We ran r2SCAN on Ga₃Ta₅ (space group I4/mcm) and found that its C_p(300 K) is 194.4 J/(mol K), its specific heat capacity at 300 K is 0.175 J/(g K) and its molar electronic heat capacity C_e is 3.2 J/(mol K).
When In₃Ni₂ (space group P-3m1) is calculated with r2SCAN, the C_p(300 K) is 124.0 J/(mol K), the specific heat capacity at 300 K is 0.269 J/(g K) and the molar electronic heat capacity C_e is 1.0 J/(mol K).
When Al₃Mn₂ (space group P4₁32) is calculated with r2SCAN, the C_p(300 K) is 116.0 J/(mol K), the specific heat capacity at 300 K is 0.607 J/(g K) and the molar electronic heat capacity C_e is 1.5 J/(mol K).
We ran r2SCAN on L12 Rh₃Sc and found that its C_p(300 K) is 98.8 J/(mol K), its specific heat capacity at 300 K is 0.279 J/(g K) and its molar electronic heat capacity C_e is 2.4 J/(mol K).
We ran r2SCAN on AlTa₃C₂ (space group P6₃/mmc) and found that its C_p(300 K) is 118.2 J/(mol K), its specific heat capacity at 300 K is 0.199 J/(g K) and its molar electronic heat capacity C_e is 0.6 J/(mol K).
When LiMgPdSn-type CoFeMnSi is calculated with r2SCAN, the C_p(300 K) is 90.0 J/(mol K), the specific heat capacity at 300 K is 0.455 J/(g K) and the molar electronic heat capacity C_e is 1.2 J/(mol K).
When famatinite (Cu₃SbS₄) is calculated with r2SCAN, the C_p(300 K) is 188.0 J/(mol K), the specific heat capacity at 300 K is 0.428 J/(g K) and the molar electronic heat capacity C_e is 0.8 J/(mol K).
When CrSi (space group P213) is calculated with r2SCAN, the C_p(300 K) is 44.0 J/(mol K), the specific heat capacity at 300 K is 0.549 J/(g K) and the molar electronic heat capacity C_e is 0.6 J/(mol K). Experiment gives it a heat capacity of 45.2 J/(mol K) (B20, 298 K).
We ran r2SCAN on SnSc₃C (space group Pm-3m) and found that its C_p(300 K) is 110.5 J/(mol K), its specific heat capacity at 300 K is 0.417 J/(g K) and its molar electronic heat capacity C_e is 1.5 J/(mol K).
We ran r2SCAN on NiMnSi (space group Pnma) and found that its C_p(300 K) is 67.5 J/(mol K), its specific heat capacity at 300 K is 0.475 J/(g K) and its molar electronic heat capacity C_e is 0.6 J/(mol K).
When Co2MnGe (space group Fm-3m) is calculated with r2SCAN, the C_p(300 K) is 93.2 J/(mol K), the specific heat capacity at 300 K is 0.380 J/(g K) and the molar electronic heat capacity C_e is 0.8 J/(mol K).
We ran r2SCAN on Pt (platinum) and found that its C_p(300 K) is 26.1 J/(mol K), its specific heat capacity at 300 K is 0.134 J/(g K) and its molar electronic heat capacity C_e is 1.2 J/(mol K). As measured, it has a heat capacity of 26.1 J/(mol K) (at STP).
We ran r2SCAN on Heusler SnMnCo₂ and found that its C_p(300 K) is 95.6 J/(mol K), its specific heat capacity at 300 K is 0.328 J/(g K) and its molar electronic heat capacity C_e is 1.2 J/(mol K).
When CoZrSi (space group Pnma) is calculated with r2SCAN, the C_p(300 K) is 68.4 J/(mol K), the specific heat capacity at 300 K is 0.384 J/(g K) and the molar electronic heat capacity C_e is 1.2 J/(mol K).
We ran r2SCAN on Mn5Si3-type Y₅Si₃ and found that its C_p(300 K) is 192.8 J/(mol K), its specific heat capacity at 300 K is 0.365 J/(g K) and its molar electronic heat capacity C_e is 3.2 J/(mol K). Experiment gives it a heat capacity of 187.1 J/(mol K) (293.8 K).
When Nb3B2 (space group P4/mbm) is calculated with r2SCAN, the C_p(300 K) is 100.0 J/(mol K), the specific heat capacity at 300 K is 0.333 J/(g K) and the molar electronic heat capacity C_e is 1.0 J/(mol K).